Computed values

DFT (r2SCAN) run on GaSb3Zr5 [P6_3/mcm] finished: states at Fermi level with spin-orbit coupling = 0.36 per eV per atom
DFT (r2SCAN) run on HfP5Y4 [I4/mmm] finished: states at Fermi level with spin-orbit coupling = 0.18 per eV per atom, cohesive energy with spin-orbit coupling = 5.68 eV/atom